First-principles data

| compound | symmetry | functional | Cl 3p electron count per atom (filled states) | centroid of the occupied Cl 3p PDOS (E_VBM = 0) [eV] |
|---|---|---|---|---|
| rhombohedral Na2LaInCl6 | R3, No. 146 | r2SCAN+rVV10 | 5.5 | -2.45 |